Calculated properties

CaSiN2 (calcium silicon nitride) (#46) by r²SCANh -> magnetization M 0.00 Bohr magnetons per atom
K2MnF6 (P63mc) by r2SCAN -> density ρ 3.19 g/cm^3, E_hull (compound itself excluded from the hull) -61 meV atom⁻¹, cohesive energy (E_coh) 4.14 eV atom⁻¹ [experiment: density 3.1 g/cm³ (hexagonal, X-ray diffraction)]
LiTiVF6 (C2/c) by r2SCAN -> magnetization M 0.00 Bohr magnetons per atom
rhombohedral Al4C3 (R-3m), -0.5% biaxial strain in the (0001) plane by PBEsol -> lowest optical phonon frequency at Γ (imaginary shown as negative) 167.0 cm^-1, average high-frequency dielectric constant 8.068, zero-frequency electronic refractive index (directional average) 2.840 [experiment: unstrained Al4C3 (R-3m): refractive index 2.7 (at 589 nm, single value)]
ordered Cs0.5K0.5CrTe2 (#166) by r2SCAN -> bulk modulus B 35 GPa
VPO3, ultrathin sheet, two stacked monolayers, same orientation, oxygen above deeper-lying oxygen by r²SCAN+rVV10 (remark: doubtful: the cells may be in different spin or electronic states, so their differences needn't come from the stated change) -> ionization potential 5.06 eV
BeTiO3 (beryllium titanate) (#9) by r2SCAN -> V/N 11.8 Å³/atom
Ge2TeBr2 (#166), temperature: 600, doping: 20 by r2SCAN -> complexity factor (n-type, 10²⁰ carriers/cm³, 600 K) 3.2, peak σS² along the most favorable axis relative to σS² along the least favorable axis at equal n-type doping (600 K) 3.0, p-type Fermi surface complexity factor Nv*K* at 10²⁰ cm⁻³ and 600 K 1.1, ratio of the maximum p-type power factor along the best axis to the worst-axis power factor at the same carrier concentration and 600 K 1.3, ratio of best-axis to polycrystalline power factor (n-type) 1.29
ordered MnI1.5Br0.5 (#156) by HSE06 -> calculated band gap 3.05 eV
MgCoZn (#74) by r2SCAN -> density ρ 5.70 g/cm^3, E_hull (compound itself excluded from the hull) -3 meV atom⁻¹, cohesive energy (E_coh) 2.72 eV atom⁻¹, density of states at the Fermi level 0.37 per eV per atom
EuNbF6 (R-3m) by r2SCAN -> largest site-resolved magnetic moment 6.59 μ_B, saturation magnetisation μ_0M_s 0.56 T, lowest energy among non-FM spin configurations, referenced to FM 9 meV per magnetic atom
RbHTe (#160) by PBEsol -> formation enthalpy -0.50 eV atom⁻¹
Ti3InN4 (#221) by PBEsol -> lattice constant a 4.333 Å
Li6NI3 (#148) by the Bethe-Salpeter equation (on r²SCAN's bands) -> BSE-calculated electron–hole binding energy of the lowest-lying spin-singlet exciton 0.497 eV, energy of the first bright exciton relative to the lowest singlet exciton 106 meV, total oscillator strength of the lowest bright exciton 0.44 per nm³, lowest bright exciton oscillator strength for optimally polarised light 1.3 per nm³
Rb2LiAlF6 (P-3m1) by r²SCAN0 -> formation enthalpy -3.54 eV atom⁻¹
thortveitite-type magnesium pyroarsenate, biaxially strained by +1% in the (001) plane by PBEsol -> calculated band gap 2.76 eV
Li2Cu5S5 (#160) by r2SCAN -> density ρ 4.29 g/cm^3, cohesive energy (E_coh) 3.66 eV atom⁻¹, density of states at the Fermi level 0.65 per eV per atom
La5IrPb3 (#193) by r2SCAN -> density ρ 8.48 g/cm^3, E_hull (compound itself excluded from the hull) 7 meV atom⁻¹, cohesive energy (E_coh) 4.74 eV atom⁻¹, density of states at the Fermi level 0.25 per eV per atom
Ca3ErGa2 (Pmc21) by r²SCAN, at 300 K with vibrations -> equilibrium volume at 300 K (r2SCAN + phonons) 28.07 Å³/atom
LiTiPt2 (#225) by r2SCAN -> density ρ 12.90 g/cm^3, E_hull (compound itself excluded from the hull) 40 meV atom⁻¹, cohesive energy (E_coh) 5.29 eV atom⁻¹, density of states at the Fermi level 0.60 per eV per atom
NiAs-type vanadium phosphide (#194), u: 7.3, j: 0.96, double counting: fixed, kelvin: 600 by PBEsol+DMFT at 600 K with U = 7.3 eV, J = 0.96 eV and a fixed double counting -> share of the density of states projected onto magnetic ions at the poorer gap edge in dynamical mean-field theory (0 if there is no gap or a wide band sets it) 0.0 %
K2LiAs (Cmcm) by r²SCAN+rVV10 -> calculated minimum vertical gap between the valence and conduction bands 1.36 eV
Rb2CoH5 (P4/mmm) by r2SCAN -> formation enthalpy -0.18 eV atom⁻¹
Ti3Sn (#63), NM calculation by PBE -> density ρ 6.04 g/cm^3, cohesive energy (E_coh) 5.05 eV atom⁻¹, density of states at the Fermi level 0.94 per eV per atom [experiment: Ti3Sn (P63/mmc): density 6 g/cm³]